Simulation summary

r²SCAN with HSE06 band edges run on SiGe(110) covered by RhGe finished: φBn = 0.82 eV, φBp = 0.22 eV
MS1 run on Ag2 Ba1 Mn1 S4 (space group No. 23) finished: density of states within about 0.2 eV of the Fermi energy = 0.333 states/eV per atom, spin polarization near the Fermi level = 75.75 %, maximum site-projected spin moment = 3.220 μB
r2SCAN run on Cu2 Pd1 Y2 (space group No. 12) finished: ⟨q_Bader⟩(Y) = 1.62 e, ⟨q_Bader⟩(Pd) = -1.33 e, ⟨q_Bader⟩(Cu) = -0.95 e
r²SCAN+rVV10 run on Cr1 Pd3 Te8 (space group No. 12) finished: density of electronic states at εF = 0.32 per eV per atom
r²SCAN+U+rVV10 run on Cl6 Rb2 W1 (space group No. 12) finished: √⟨u²⟩ per Cartesian component for Rb at 298 K = 0.187 Å, √⟨u²⟩ per Cartesian component for W at 298 K = 0.142 Å, √⟨u²⟩ per Cartesian component for Cl at 298 K = 0.176 Å
r²SCAN+SOC run on ordered GeTe₀.₅Se₀.₅ (space group No. 26), free carriers (electrons) (remark: The undoped crystal's own electrons and holes change the coefficient by 10 μV/K or more up to 10¹⁹ per cm³ at 600 K and up to 10²⁰ at 900 K, and the second set's often at heavier doping and lower temperature too. Those values, of which some even have their sign reversed, hang on the gap, and on giving electrons and holes the same relaxation time. r2SCAN usually makes a gap too narrow. HSE06 gives these bands a gap of 0.36 eV) finished: max. power factor/τ (T = 300 K) = 9.8 ×10¹⁰ W/(m K² s), max. power factor/τ (T = 600 K) = 31 ×10¹⁰ W/(m K² s), max. power factor/τ (T = 900 K) = 69 ×10¹⁰ W/(m K² s)
r²SCAN+rVV10 run on TaB₂(0001)/PdF₄(100) junction finished: shortest distance across the interface = 1.88 Å
r2SCAN run on Ba6Hf3TaMoTcO18 (space group P63mc) finished: net magnetization = 0.00 μB/atom
PBEsol+DMFT run on Ca1 Co1 P2 Rh1 (space group No. 119), +4.5% [110]/[001] shear strain finished: largest persistent d-electron local moment in the paramagnet = 0.451 μB, maximum equal-time d-shell moment = 1.426 μB, quasiparticle mass enhancement 1/Z = 1.580
r²SCAN+U run on Ca2 Fe3 O24 P6 Sb1 (space group No. 146) finished: 3p-projected electron count per P site in the occupied bands = 1.0, mean energy of the filled phosphorus 3p states measured from the valence band edge = -5.25 eV, 2p-projected electron count per O site in the occupied bands = 5.1, mean energy of the filled oxygen 2p states measured from the valence band edge = -3.07 eV
r²SCAN+rVV10 run on Au1 Ba7 O2 Sb2 (space group No. 139), 121Sb Mössbauer spectrum finished: isomer shift (IS) at the Sb site relative to InSb = 1.22 mm/s, electric quadrupole interaction parameter eQV_zz for antimony = 2.49 mm/s, principal component of the electric field gradient at the antimony site = -5.69 ×10²¹ V/m², antimony electric field gradient (EFG) asymmetry parameter = 0.09
r²SCAN+SOC run on Be1 H4 Li2 (space group No. 14), p-type carriers finished: thermoelectric power at room temperature and a carrier density of 1e+18 cm⁻³ = 635 uV/K, thermoelectric power at room temperature and a carrier density of 1e+19 cm⁻³ = 438 uV/K, thermoelectric power at room temperature and a carrier density of 1e+20 cm⁻³ = 258 uV/K, thermoelectric power at room temperature and a carrier density of 1e+21 cm⁻³ = 117 uV/K